First-principles data

zirconium manganese aluminum carbide Zr₂Mn₄Al₃C₃ in C2/c by r²SCAN → shear modulus 118 GPa, Young's modulus 275 GPa, Poisson ratio 0.16, density 5.66 g/cm³, hydrostatic bulk modulus 136 GPa, universal anisotropy index 0.02
Mg3Zr13 in Amm2 by r²SCAN → shear modulus 35.3 GPa, Young's modulus 92.3 GPa, Poisson ratio 0.31, density 5.64 g/cm³, hydrostatic bulk modulus 80.3 GPa, universal anisotropy index 0.26
Hg7In2Se8S2 in P-4 by r2SCAN+rVV10 → shear modulus 13 GPa, Young's modulus 35 GPa
Ag-Au-Ga compound Ag₂Au₃Ga in C2/c by r²SCAN → shear modulus 21 GPa, Young's modulus 60 GPa
indium tin telluride InSn₄Te₅ in R3̄m by r2SCAN+rVV10 → shear modulus 24.5 GPa, Young's modulus 62.5 GPa, Poisson ratio 0.28, density 6.54 g/cm³, hydrostatic bulk modulus 46.6 GPa, universal anisotropy index 2.6
zirconium aluminum oxide Zr₉Al₄O₃ in P6₃/mmc by r²SCAN → shear modulus 78.6 GPa, Young's modulus 198 GPa, Poisson ratio 0.26, density 5.99 g/cm³, hydrostatic bulk modulus 139 GPa, universal anisotropy index 0.12
Tb-Al compound TbAl₄ in Imma by r²SCAN → shear modulus 59.3 GPa, Young's modulus 144 GPa, Poisson ratio 0.21, density 4.70 g/cm³, hydrostatic bulk modulus 82.1 GPa, universal anisotropy index 0.13 [observed: TbAl4 (phase not stated): density = 4.661 g/cm³ (X-ray density)]
ordered BaIn₀.₅Al₀.₅ in Imm2 by r²SCAN → shear modulus 16.1 GPa, Young's modulus 40.5 GPa, Poisson ratio 0.26, density 4.87 g/cm³, hydrostatic bulk modulus 27.5 GPa, universal anisotropy index 0.86